Computed values

With LDA, we obtain for Ba2LaRuO6 (P-1) (remark: doubtful: it includes the strain energy of another functional's geometry) a heat of formation of -2.76 eV per atom.

With r2SCAN, we obtain for tetragonal Ba2Au4AlSn3 (P-4m2, #115) a CIELAB lightness of 79, an a* of -2, a b* of 5 and a chroma in the CIE L*a*b* colour space of 6.

Calculations on Nb2FeB2 (P4/mbm) (double counting: fixed, bands: pbesol, kelvin: 600) with PBEsol+DMFT at 600 K with a fixed double counting, paramagnetic yield an E_g (DMFT, paramagnetic) of 0.0 eV, a largest long-lived local moment along one axis in paramagnetic DMFT of 1.65 μ_B and a maximum instantaneous local moment along a single axis (DMFT) of 2.21 μ_B.

With r2SCAN, we obtain for hexagonal Gd3WO6Cl3 (P6_3/m, #176) (calculated at 300 K) a lattice thermal conductivity along the a axis within a single 100 nm grain of 1.2 W m⁻¹ K⁻¹, a b-axis lattice thermal conductivity of a single 100 nm grain of 1.2 W m⁻¹ K⁻¹ and an intragranular κ_lat along the c axis (grain size 100 nm) of 2.9 W m⁻¹ K⁻¹.

With r2SCAN shifted to the HSE06 gap, we obtain for Na2NpO2Cl4 (C2/m) a direct optical absorption onset E_onset at 1 μm⁻¹ of 4.36 eV, a calculated excess of the optical onset over the energy gap of 0.96 eV, a direct optical absorption onset E_onset at 10 μm⁻¹ of 4.94 eV, a linear absorption coefficient (direct transitions, 589 nm) of 0.00 per μm and an ideal solar cell efficiency η (thickness L = 0.5 μm, direct absorption) of 0.0 %.

Calculations on orthorhombic RbUReO6 (Imm2, #44) with r2SCAN+U shifted to the HSE06 gap yield a calculated excess of the optical onset over the energy gap of 0.21 eV, a direct optical absorption onset E_onset at 10 μm⁻¹ of 1.06 eV and an ideal solar cell efficiency η (thickness L = 0.5 μm, direct absorption) of 23.1 %.

Calculations on holes in cubic CuSbF6 (Fm-3m, #225) with HSE06 + spin-orbit coupling yield a S (600 K, doping 1e+18 cm⁻³) of -203 uV/K, a S (600 K, doping 1e+19 cm⁻³) of 75 uV/K, a S (600 K, doping 1e+20 cm⁻³) of 425 uV/K and a S (600 K, doping 1e+21 cm⁻³) of 241 uV/K.

With r2SCAN + spin-orbit coupling, we obtain for holes in rhombohedral AuSiP (R3m, #160) (remark: The undoped crystal's own electrons and holes change the coefficient by 10 μV/K or more up to 10¹⁹ per cm³ at 900 K, and the second set's often at heavier doping and lower temperature too. Those values hang on the gap, and on giving electrons and holes the same relaxation time. r2SCAN usually makes a gap too narrow. HSE06 gives these bands a gap of 1.34 eV) a S (300 K, doping 1e+18 cm⁻³) of 726 uV/K, a S (300 K, doping 1e+19 cm⁻³) of 528 uV/K, a S (300 K, doping 1e+20 cm⁻³) of 332 uV/K and a S (300 K, doping 1e+21 cm⁻³) of 148 uV/K.